Simulation summary

formula & space group & method & remark & result \\
\hline
Au$_2$Ag$_2$Ba$_5$ & Cmce, #64 & r2SCAN & - & cell volume V 1341 Å³; number of atoms in the cell 36 \\
SnCd$_3$S$_4$ & I$\bar{4}$2m, #121 & r2SCAN+SOC & - & cell volume V 437.1 Å³; number of atoms in the cell 16 \\
NaAlF$_4$ (sodium aluminum tetrafluoride) & Cmcm, #63 & r2SCAN & - & cell volume V (24 atoms) 283.4 Å³ \\
V$_2$GeN & P6$_3$/mmc, #194 & r2SCAN & - & cell volume V (8 atoms) 95.20 Å³ \\
MnBi (manganese bismuthide) & P6$_3$/mmc, #194 & r2SCAN & - & cell volume V (Z = 2) 97.40 Å³ \\
TiLaN$_2$ & P4/nmm, #129 & r2SCAN & - & cell volume V (Z = 2) 115.0 Å³ \\
zinc-blende strontium monoxide & - & PBEsol & doubtful: two programs disagree under PBEsol & cell volume V 171.3 Å³; number of formula units Z 4 \\
MgTiNi4 & F-43m & LDA & - & cell volume V 285.0 Å³; number of atoms in the cell 24 \\